PET-OMat-S (machine-learned potential) predicts that the Ta-Mn-Pt compound TaMn4Pt (F-43m) has an incompressibility of 217 GPa.